First-principles data

At the r2SCAN with HSE06 band edges level, Mn on Sc's site in Sc3Ga5O12 in Ia-3d (remark: further charges may be stable) shows a N_unpaired (q = +2) of 4, a N_unpaired (q = +1) of 3, a N_unpaired (q = 0) of 4 and a N_unpaired (q = -1) of 5.